First-principles data

With r2SCAN+rVV10, we obtain for InAgBaTe3 [P2_1/m, no. 11] a stiffness matrix element C44 of 17.4 GPa, a stiffness matrix element C55 of 12.3 GPa, a stiffness matrix element C66 of 13.0 GPa, a stiffness matrix element C15 of 2.6 GPa, a stiffness matrix element C25 of 5.8 GPa and a stiffness matrix element C35 of -0.1 GPa.